First-principles data

compound; symmetry; functional; bulk modulus K [GPa]; lab value
NiFeLaAs2; I-4m2; r²SCAN; 94; -
MAX-phase V2GeC; -; r²SCAN; 196; bulk modulus = 165 GPa (MAX phase)
C4H16I4N2O2Pb; P2_1/c; r2SCAN+rVV10; 18; -
IrOsTi3; P4mm; GGA-PBEsol; 220; -
W3NbCN3; Pmm2; PET-OMat-S (machine-learned potential); 358; -
beta-Mg3As2; P-3m1; r²SCAN; 59; -
CsLi2S3H3; P2_1/m; r²SCAN; 14; -
sodium cuprate(III) (NaCuO2); Amm2; r2SCAN+U; 78; -
RuTmGe; Pnma; r²SCAN; 140; -
Sm2Li2Ge3; Cmcm; r²SCAN; 69; -
PdPtFe6; Fm-3m; MACE-MPA-0 (machine-learned potential); 155; -
SnSc2Se4; C2/m; r2SCAN+rVV10; 50; -